| Crystal | Symmetry | Functional | Energy at which direct absorption first reaches 1 per micrometre [eV] | Calculated energy difference ΔE (absorption onset minus band gap) [eV] | Energy at which direct absorption first reaches 10 per micrometre [eV] | Direct contribution to the absorption coefficient at 589 nm [per μm] | Ideal solar cell efficiency η (thickness L = 0.5 μm, direct absorption) [%] |
|---|---|---|---|---|---|---|---|
| 19H-SiC | P3m1 | r2SCAN shifted to the HSE06 gap | 4.78 | 1.91 | 5.34 | 0.00 | 0.0 |